With r²SCAN, we obtain for Bi$_{12}$LaSr$_{15}$Br$_4$ (Im$\bar{3}$m) a r2SCAN square-wire resistivity ρ (w = 8 nm, T = 300 K) of 129.4 uOhm cm.
Calculations on HfTi3B4C2 (R3m) with r²SCAN yield a r2SCAN square-wire resistivity ρ (w = 8 nm, T = 300 K) of 35.5 uOhm cm.
Calculations on Hf6ON2 (P-31m) with r²SCAN yield a r2SCAN square-wire resistivity ρ (w = 8 nm, T = 300 K) of 39.9 uOhm cm.
With r²SCAN, we obtain for LaIrCu (Imma) a r2SCAN square-wire resistivity ρ (w = 8 nm, T = 300 K) of 61.8 uOhm cm.
With r²SCAN, we obtain for Cu$_2$Y$_3$Ge$_4$ (C2/m) a r2SCAN square-wire resistivity ρ (w = 8 nm, T = 300 K) of 50.4 uOhm cm.